According to r2SCAN with HSE06 band edges, O_As in BeSiAsP in I212121 has a zero-phonon line for hole capture in charge state 0 of 0.99 eV and a ΔE_b (classical, nonradiative hole capture, q = 0) of 0.01 eV.
According to r2SCAN with HSE06 band edges, N_O in BaTeO3 in P21/m (Wyckoff position 2e at (0.85, 0.25, 0.89)) (remark: further charges may be stable) has a zero-phonon line for electron capture in charge state 0 of 1.95 eV, a Franck–Condon shift for electron capture at charge 0 of 0.79 eV, a mean phonon energy of the q → q − 1 electron-capture transition with q = 0 of 44 meV, a lower-bound Huang-Rhys factor for capture of an electron by the defect with charge 0 of 18.1, a classical activation energy for non-radiative electron capture by a centre of charge 0 of 0.42 eV and a PL band maximum ħω_max for radiative capture of a CBM electron in charge state 0 of 1.16 eV.